Computed values

Compound & Symmetry & Method & Result \\
\hline
MoPd$_{3}$ & I4/mmm & EAM (force field) & volume of the conventional unit cell 124.5 Å³; number of formula units Z 2; volume per atom 15.56 Å³ \\
BaBe$_{4}$F$_{10}$ & I$\bar{4}$ & r2SCAN+rVV10 & unit cell volume 463.5 Å³; number of atoms in the cell 30; volume per atom 15.45 Å³ \\
Cs5K3S2Se2 & Cm & PET-OMat-S (machine-learned potential) & volume of the unit cell (24 atoms) 1072 Å³; volume per atom 44.65 Å³ \\
Na$_{6}$Si$_{3}$OS$_{8}$ & P2$_{1}$/c & r2SCANh & conventional cell volume (Z = 4) 1572 Å³; volume per atom 21.84 Å³ \\